| Crystal | Case | Method | Néel temperature TN from a fit to HSE06 energies of magnetic orderings [K] | experimental value |
|---|---|---|---|---|
| calcite-type FeBO₃ | transition: Néel | HSE06 fit to orders, Monte Carlo | 269 | Néel temperature = 348 K (single crystal, approximate) |